Computed values

Within r2SCAN+rVV10, tetragonal HgRb2SiTe4 (No. 121) is found to have a minimum Si–Te interatomic distance of 2.55 angstrom, a minimum Hg–Te interatomic distance of 2.87 angstrom and a minimum Rb–Te interatomic distance of 3.63 angstrom.

Within HSE06+SOC, monoclinic TeSe4 (No. 9) is found to have a S (undoped, τ ∝ 1/DOS, 600 K) of 628 μV K⁻¹ and a S (undoped, τ ∝ 1/DOS, 900 K) of 461 μV K⁻¹.

Within r²SCAN, La3Pd2Al4 (C2/m) is found to have a volume of 23.5 Å³/atom.

Within LDA, tetragonal PtRhV2 (No. 123) is found to have a theoretical VBM–CBM gap of 0.00 eV.

Within r2SCAN+rVV10, monoclinic Al2Ag2Te3Se (No. 5) is found to have a 46 component of the elastic stiffness tensor in Voigt notation of -0.9 GPa.

Within HSE06+SOC, holes in low-BaSi2O5 (remark: The holes are so heavy that they may hop rather than move in bands, which the calculation assumes) is found to have a thermoelectric power at 300 K and a carrier density of 1e+18 cm⁻³ of 744 μV K⁻¹, a thermoelectric power at 300 K and a carrier density of 1e+19 cm⁻³ of 546 μV K⁻¹, a thermoelectric power at 300 K and a carrier density of 1e+20 cm⁻³ of 349 μV K⁻¹ and a thermoelectric power at 300 K and a carrier density of 1e+21 cm⁻³ of 162 μV K⁻¹.

Within r2SCAN+SOC, cubic MnCo2Se4 (No. 227) is found to have a Mn orbital moment for magnetization along the a axis of 0.016 μB and a Se orbital moment for magnetization along the a axis of 0.002 μB.

A substitutional thulium impurity at the erbium site in MgEr2Se4 spinel (growth conditions giving the lowest defect formation energy) was studied in r2SCAN+rVV10 with HSE06 band edges, where its midgap formation energy equals 0.00 eV.

NaFe4N4 (P-3m1) was studied in r2SCAN+DMFT at 600 K with a fixed double counting, paramagnetic, where its charge gap of the paramagnetic DMFT solution equals 0.0 eV, its largest single-axis instantaneous local moment from dynamical mean-field theory equals 2.15 μB and its maximum persistent local magnetic moment along one axis in the paramagnetic state (DMFT) equals 1.02 μB.

Within r²SCAN, orthorhombic AlCoGe (No. 62) is found to have a 11 component of the elastic stiffness tensor in Voigt notation of 284 GPa, a 12 component of the elastic stiffness tensor in Voigt notation of 72.2 GPa, a 13 component of the elastic stiffness tensor in Voigt notation of 108 GPa, a 22 component of the elastic stiffness tensor in Voigt notation of 204 GPa, a 23 component of the elastic stiffness tensor in Voigt notation of 82.7 GPa and a 33 component of the elastic stiffness tensor in Voigt notation of 226 GPa.

tetragonal Au2AgCu (No. 123) was studied in r²SCAN, where its ρ × λ (worst axis) equals 11.0 ×10⁻¹⁶ Ω m².

Y2Ni9Al (Cmmm) was studied in r²SCAN, where its total magnetic moment per atom equals 0.15 μB per atom.

Within r2SCAN+rVV10 with HSE06 band edges, a film of In2Ge2O7(010) (C2/m) on SrN6(113) (Fddd) is found to have a barrier height for holes going from In2Ge2O7 to SrN6 of -0.66 eV and a barrier height for electrons going from SrN6 to In2Ge2O7 of -1.70 eV.

melt-quenched amorphous SiN1.222 (ρ = 2.714 g/cm³) was studied in r2SCAN+rVV10 (remark: a learned potential made the glass; this method failed its lab check; its conductivities tend to be low), where its kAF (T = 600 K) equals 1.59 W/m-K.

Within r2SCAN+SOC, holes in tetragonal Cu2CaO4 (No. 88) (remark: The undoped crystal's own electrons and holes change the coefficient by 10 μV/K or more up to 10¹⁸ per cm³ at 600 K and up to 10¹⁹ at 900 K, and the second set's often at heavier doping and lower temperature too. Those values, of which some even have their sign reversed, hang on the gap, and on giving electrons and holes the same relaxation time. r2SCAN usually makes a gap too narrow; The holes are so heavy that they may hop rather than move in bands, which the calculation assumes) is found to have a thermoelectric power at 900 K and a carrier density of 1e+18 cm⁻³ of -284 μV K⁻¹, a thermoelectric power at 900 K and a carrier density of 1e+19 cm⁻³ of 229 μV K⁻¹, a thermoelectric power at 900 K and a carrier density of 1e+20 cm⁻³ of 469 μV K⁻¹ and a thermoelectric power at 900 K and a carrier density of 1e+21 cm⁻³ of 278 μV K⁻¹.

Within r²SCAN, tetragonal AgPtPd2B (No. 123) is found to have a reflectance (λ = 450 nm) of 58 %, a reflectance (λ = 550 nm) of 67 %, a reflectance (λ = 633 nm) of 65 % and a reflectance (λ = 650 nm) of 65 %.